C40 TiSi2 (P6222), (0001) surface, 4.4 Å film by hybrid DFT (HSE06) → electronic density of states near the Fermi level (within about 0.2 eV) 0.475 states/eV per atom
Sn3SSe3Te2 (P3m1, trigonal) by HSE06+D3(BJ) → electronic density of states near the Fermi level (within about 0.2 eV) 0.123 states/eV per atom
MgSc2B6 (P6/mmm, hexagonal) by DFT-PBEsol → electronic density of states near the Fermi level (within about 0.2 eV) 0.239 states/eV per atom, Voigt–Reuss–Hill shear modulus 179.6 GPa, VRH-averaged elastic modulus E 406.4 GPa, second-order elastic constant C11 487.4 GPa, second-order elastic constant C12 60.76 GPa, second-order elastic constant C13 51.35 GPa
CaRhMnSi2 (I-4m2, tetragonal) by DFT (r2SCAN) → electronic density of states near the Fermi level (within about 0.2 eV) 0.359 states/eV per atom, degree of spin polarisation around EF 17.32 %, highest spin moment of any atom 3.130 μ_B
BaNbP2 (R-3m) by SCAN+rVV10 → electronic density of states near the Fermi level (within about 0.2 eV) 0.592 states/eV per atom, average vF 3.813 10⁵ m/s
Ti2IrGa3 (R-3m, rhombohedral), lattice fixed to that of Hf2IrGa3 by hybrid DFT (HSE06) → electronic density of states near the Fermi level (within about 0.2 eV) 0.432 states/eV per atom
Pd5SnTe2 (I4/mmm, tetragonal), nanosheet, 1-layer by rVV10 → electronic density of states near the Fermi level (within about 0.2 eV) 0.464 states/eV per atom
L12 Ni3Sn (Pm-3m, cubic), biaxial ε∥ = +0.5%, (001) plane by DFT (r2SCAN) (remark: doubtful: the average over energy may be far from the value at the Fermi level itself, and can even change the other way) → electronic density of states near the Fermi level (within about 0.2 eV) 0.680 states/eV per atom